Formula; Space group; Case; Theory; Remark; Result; lab value
AgO5SbSi; C2/c; -; r2SCAN0, of the electrons alone, at long wavelengths; -; "optical birefringence 0.035; refractive index 1.791"; -
sodium orthoniobate; C2/m; -; DFT-r2SCAN; -; "E_above_hull 0.0 meV/atom; cohesive energy of the solid 5.07 eV/atom; theoretical density 3.87 g cm⁻³"; density 3.84 g/cm³ (monoclinic)
Ta10W; C2/m; -; DFT-r2SCAN; -; "shear elastic modulus 69.3 GPa; Young's modulus 187 GPa; ν 0.35; theoretical density 16.9 g cm⁻³; incompressibility K 211 GPa; universal elastic anisotropy index 0.06"; -
M'-YTaO4; P2/c; Tb on Y's site, in the growth that favours it most; r2SCAN with HSE06 band edges; -; ΔE_f(q = 0) with the Fermi energy at the VBM 0.05 eV; -
Al4AsP2Sb; Amm2; -; HSE12; -; calculated energy band gap 1.27 eV; -
Ca(111) on KTaO3(110) (cubic perovskite structure); -; -; r2SCAN+rVV10; this method failed its lab check; "ideal work of separation 1.67 J m-2; W_ad (capped at 2γ_metal) 1.12 J m-2; contact angle (CA) 0 degrees"; -
Ba2O9V3; P2_1; -; PBEsol+U; signs depend on the cell's orientation; "piezoelectric stress coefficient e34 -0.07 C m⁻²; piezoelectric stress coefficient e36 0.01 C m⁻²"; -
SSeZn2; P-4m2; holes in the valence band; r2SCAN+SOC; -; "absolute Seebeck coefficient S(T = 600 K) at doping level N = 1e+18 cm⁻³ 627 uV/K; absolute Seebeck coefficient S(T = 600 K) at doping level N = 1e+19 cm⁻³ 430 uV/K; absolute Seebeck coefficient S(T = 600 K) at doping level N = 1e+20 cm⁻³ 246 uV/K; absolute Seebeck coefficient S(T = 600 K) at doping level N = 1e+21 cm⁻³ 108 uV/K"; -
Cs2Pb2Se4Sr; C2/m; -; DFT-HSE06; -; "calculated smallest direct gap 1.734 eV; directional harmonic mean hole mass ⟨1/m_h*⟩⁻¹ 0.940 m₀; VRH shear modulus G 8.03 GPa; E_VRH 20.81 GPa; Poisson's ratio from the Hill-averaged bulk and shear moduli 0.295; isotropic aggregate V_P 2.279 km s⁻¹"; -
Ca4GeSe5(100); I4; outermost layer a half-occupied layer of GeSe, subsurface CaSe; r2SCAN+rVV10; -; "offset of occupied surface levels above the VB edge 0.12 eV; direction-averaged surface stress (tensile positive) 0.4 N/m"; -
KAgRe2O8; C2/m; -; DFT-r2SCAN; -; ΔE(VB1–VB2) 0.39 eV; -
F2Na9O20Si4U3; P2/m; -; r2SCAN+U; -; saturation magnetic polarisation J_s 0.023 T; -